Calculated properties

formula  space group  method  result
SrZr4Se8  R-3m  r²SCAN+rVV10  modulus of rigidity 26.4 GPa; modulus of elasticity 64.5 GPa; Poisson's ratio ν 0.22; density ρ 5.00 g/cm³; inverse volume compressibility 34.4 GPa; universal anisotropic index 1.6
monoclinic lanthanum yttrium cobalt silicide LaYCo2Si4  Pm  r²SCAN  modulus of rigidity 72.6 GPa; modulus of elasticity 182 GPa; Poisson's ratio ν 0.25; density ρ 5.59 g/cm³; inverse volume compressibility 123 GPa; universal anisotropic index 0.14
cubic manganese rhodium sulfide MnRh2S4  Fd-3m  r²SCAN  modulus of rigidity 41.7 GPa; modulus of elasticity 110 GPa; Poisson's ratio ν 0.32; density ρ 5.15 g/cm³; inverse volume compressibility 104 GPa; universal anisotropic index 0.06
FeCo4Zn  Cmmm  r²SCAN  modulus of rigidity 85.3 GPa; modulus of elasticity 221 GPa; Poisson's ratio ν 0.29; density ρ 8.68 g/cm³; inverse volume compressibility 178 GPa; universal anisotropic index 2.7
trigonal gallium chromium oxide Ga4Cr2O9  P-3c1  r²SCAN+U  modulus of rigidity 112 GPa; modulus of elasticity 290 GPa; Poisson's ratio ν 0.29; density ρ 6.02 g/cm³; inverse volume compressibility 234 GPa; universal anisotropic index 0.07
orthorhombic gadolinium nickel carbide Gd4Ni13C4  Cmmm  r²SCAN  modulus of rigidity 65.9 GPa; modulus of elasticity 175 GPa; Poisson's ratio ν 0.33; density ρ 8.87 g/cm³; inverse volume compressibility 167 GPa; universal anisotropic index 0.20
BaB4S7  Pmn21  r²SCAN  modulus of rigidity 54.3 GPa; modulus of elasticity 129 GPa; Poisson's ratio ν 0.19; density ρ 3.35 g/cm³; inverse volume compressibility 69.6 GPa; universal anisotropic index 0.17
hexagonal cesium tantalum telluride CsTaTe3  P63/mmc  r²SCAN+rVV10  modulus of rigidity 12 GPa; modulus of elasticity 30 GPa
orthorhombic intermetallic YNiPd  Imma  r²SCAN  modulus of rigidity 46.0 GPa; modulus of elasticity 123 GPa; Poisson's ratio ν 0.34; density ρ 8.32 g/cm³; inverse volume compressibility 130 GPa; universal anisotropic index 0.37
monoclinic hafnium titanium nitride HfTi5N6  C2/m  r²SCAN  modulus of rigidity 185.7 GPa; modulus of elasticity 458 GPa
Mg2TeSe  P3m1  r²SCAN+rVV10  modulus of rigidity 14.5 GPa; modulus of elasticity 39.0 GPa; Poisson's ratio ν 0.35; density ρ 3.58 g/cm³; inverse volume compressibility 43.3 GPa; universal anisotropic index 0.13
Ni2Pd5  I4/mmm  r²SCAN  modulus of rigidity 63.8 GPa; modulus of elasticity 172 GPa; Poisson's ratio ν 0.35; density ρ 11.2 g/cm³; inverse volume compressibility 190 GPa; universal anisotropic index 1.1
tetragonal lanthanum titanium iridium silicide La2TiIr3Si4  P-4m2  r²SCAN  modulus of rigidity 41.4 GPa; modulus of elasticity 114 GPa; Poisson's ratio ν 0.38; density ρ 9.26 g/cm³; inverse volume compressibility 153 GPa; universal anisotropic index 0.31
Y8Cu2S  C2/m  r²SCAN  modulus of rigidity 25.2 GPa; modulus of elasticity 64.9 GPa; Poisson's ratio ν 0.29; density ρ 4.78 g/cm³; inverse volume compressibility 50.7 GPa; universal anisotropic index 0.57
orthorhombic intermetallic MnCoGa6  Cmmm  r²SCAN  modulus of rigidity 64 GPa; modulus of elasticity 156 GPa
orthorhombic scandium platinum carbide Sc3PtC4  Immm  r²SCAN  modulus of rigidity 126 GPa; modulus of elasticity 311 GPa; Poisson's ratio ν 0.23; density ρ 6.67 g/cm³; inverse volume compressibility 190 GPa; universal anisotropic index 0.12
CaCdAlAsS2  R3m  r²SCAN+rVV10  modulus of rigidity 30.4 GPa; modulus of elasticity 78.7 GPa
Ni5Pd2Cu  P4/mmm  GGA-PBEsol  modulus of rigidity 79 GPa; modulus of elasticity 211 GPa
Ta4GeC2As  P-6m2  r²SCAN  modulus of rigidity 135 GPa; modulus of elasticity 339 GPa; Poisson's ratio ν 0.25; density ρ 13.1 g/cm³; inverse volume compressibility 230 GPa; universal anisotropic index 0.49
tetragonal ordered CuIn0.5Ga0.5S2  I-4  r²SCAN+rVV10  modulus of rigidity 32 GPa; modulus of elasticity 84 GPa
tetragonal intermetallic CaRhPtGa2  P4/nmm  r²SCAN  modulus of rigidity 28.8 GPa; modulus of elasticity 79.9 GPa; Poisson's ratio ν 0.38; density ρ 8.60 g/cm³; inverse volume compressibility 115 GPa; universal anisotropic index 0.18
triclinic SrZnFe(PO4)2  P-1  r²SCAN+U  modulus of rigidity 41 GPa; modulus of elasticity 106 GPa
tetragonal HfGeO4  I41/amd  r²SCAN+rVV10  modulus of rigidity 96 GPa; modulus of elasticity 252 GPa
monoclinic intermetallic Ca2Zn2Al3  C2/m  r²SCAN  modulus of rigidity 38.4 GPa; modulus of elasticity 93.7 GPa; Poisson's ratio ν 0.22; density ρ 3.36 g/cm³; inverse volume compressibility 55.4 GPa; universal anisotropic index 0.16
tetragonal Ni2(AsO4)Cl  I41/amd  r²SCAN  modulus of rigidity 55 GPa; modulus of elasticity 144 GPa
monoclinic strontium silver germanide Sr2AgGe  P21/m  r²SCAN  modulus of rigidity 20.1 GPa; modulus of elasticity 50.6 GPa; Poisson's ratio ν 0.26; density ρ 4.85 g/cm³; inverse volume compressibility 34.7 GPa; universal anisotropic index 0.25
tetragonal intermetallic Sr2Ag4ZnGa3  P-4m2  r²SCAN  modulus of rigidity 16.6 GPa; modulus of elasticity 45.7 GPa; Poisson's ratio ν 0.37; density ρ 6.71 g/cm³; inverse volume compressibility 60.6 GPa; universal anisotropic index 1.4
tetragonal intermetallic La4ScGa5  P4/mmm  r²SCAN  modulus of rigidity 31.0 GPa; modulus of elasticity 79.3 GPa; Poisson's ratio ν 0.28; density ρ 6.29 g/cm³; inverse volume compressibility 60.3 GPa; universal anisotropic index 1.1
Y8PtTe4S3  R-3m  r²SCAN+rVV10  modulus of rigidity 42.3 GPa; modulus of elasticity 107 GPa; Poisson's ratio ν 0.26; density ρ 6.16 g/cm³; inverse volume compressibility 74.3 GPa; universal anisotropic index 1.1
Y2RhIrGa4  Amm2  r²SCAN  modulus of rigidity 34.1 GPa; modulus of elasticity 92.3 GPa; Poisson's ratio ν 0.36; density ρ 8.59 g/cm³; inverse volume compressibility 100 GPa; universal anisotropic index 3.6
Co3S4  Fd-3m  r²SCAN  modulus of rigidity 65 GPa; modulus of elasticity 162 GPa
PbBiMn2AlO8  C2/m  r²SCAN+U+rVV10  modulus of rigidity 48 GPa; modulus of elasticity 123 GPa